Computed values

According to a learned potential, harmonic, on a structure that the potential relaxed and DFT didn't, Sc3BSe6 (space group P63/m) (element: B) has an edge ratio ν_high/ν_low of the lowest-lying vibrational band gap predicted by an ML potential (1 for a gapless spectrum) of 1.18, a zero-point energy from a machine-learned potential of 38.4 meV/atom, a vibrational contribution to the entropy at T = 298 K (ML potential) of 329 J/(mol K), an average vibrational frequency of B from a machine-learning potential of 571 1/cm and a MLIP-predicted per-axis RMS thermal displacement of B atoms at 298 K of 0.093 Å.

According to a learned potential, harmonic, on a structure that the potential relaxed and DFT didn't, Tl2Cd3(CN2)4 (space group C2/m, No. 12) has an edge ratio ν_high/ν_low of the lowest-lying vibrational band gap predicted by an ML potential (1 for a gapless spectrum) of 1.71, a zero-point energy from a machine-learned potential of 89.6 meV/atom and a vibrational contribution to the entropy at T = 298 K (ML potential) of 422 J/(mol K).

According to a learned potential, harmonic, on a structure that the potential relaxed and DFT didn't, CsLiHgCl4 (space group I-4) has an edge ratio ν_high/ν_low of the lowest-lying vibrational band gap predicted by an ML potential (1 for a gapless spectrum) of 1.15, a zero-point energy from a machine-learned potential of 26.7 meV/atom and a vibrational contribution to the entropy at T = 298 K (ML potential) of 299.6 J/(mol K).

According to a learned potential, harmonic, on a structure that the potential relaxed and DFT didn't, ScMgPd (space group P-62m, No. 189) has an edge ratio ν_high/ν_low of the lowest-lying vibrational band gap predicted by an ML potential (1 for a gapless spectrum) of 1.23, a zero-point energy from a machine-learned potential of 30.7 meV/atom and a vibrational contribution to the entropy at T = 298 K (ML potential) of 104.1 J/(mol K).

According to a learned potential, harmonic, on a structure that the potential relaxed and DFT didn't, Li2MgAu3 (space group P-3m1, No. 164) (element: Au) has an edge ratio ν_high/ν_low of the lowest-lying vibrational band gap predicted by an ML potential (1 for a gapless spectrum) of 2.74, a zero-point energy from a machine-learned potential of 36.0 meV/atom, a vibrational contribution to the entropy at T = 298 K (ML potential) of 221.4 J/(mol K), an average vibrational frequency of Au from a machine-learning potential of 65 1/cm and a MLIP-predicted per-axis RMS thermal displacement of Au atoms at 298 K of 0.136 Å.

According to a learned potential, harmonic, on a structure that the potential relaxed and DFT didn't, TlInSe2 (space group P2/m) has an edge ratio ν_high/ν_low of the lowest-lying vibrational band gap predicted by an ML potential (1 for a gapless spectrum) of 1, a zero-point energy from a machine-learned potential of 18.7 meV/atom and a vibrational contribution to the entropy at T = 298 K (ML potential) of 188.8 J/(mol K).

According to PET-OMat, harmonic (on a structure that the potential relaxed and DFT didn't), ScCrF6 (space group Imma, No. 74) has an edge ratio ν_high/ν_low of the lowest-lying vibrational band gap predicted by an ML potential (1 for a gapless spectrum) of 1, a zero-point energy from a machine-learned potential of 54.7 meV/atom, a vibrational contribution to the entropy at T = 298 K (ML potential) of 184.8 J/(mol K) and a constant-volume heat capacity C_V at 298 K (MLIP, harmonic approximation) of 164.8 J/(mol K).

According to a learned potential, harmonic, on a structure that the potential relaxed and DFT didn't, K3BiO4 (space group Pmn21, No. 31) has an edge ratio ν_high/ν_low of the lowest-lying vibrational band gap predicted by an ML potential (1 for a gapless spectrum) of 1.1, a zero-point energy from a machine-learned potential of 44.5 meV/atom and a vibrational contribution to the entropy at T = 298 K (ML potential) of 252.0 J/(mol K).